| Formula | Symmetry | Theory | Unit cell volume (hexagonal axes) [Å³] | Number of formula units Z |
|---|---|---|---|---|
| rhombohedral SrSnF6 | R-3m, no. 166 | GGA-PBEsol | 328.9 | 3 |